Crystal  Space group  Theory  Result
Li4CrSnO6  C2  r2SCAN+U  abs(m_spin) on Cr (SOC) 1.69 μ_B; net μ_spin (SOC) 2.00 μB per formula unit
Ce₂Rb₃Se₆Th  C2/m, #12  r2SCAN+rVV10  abs(m_spin) on Ce (SOC) 1.13 μ_B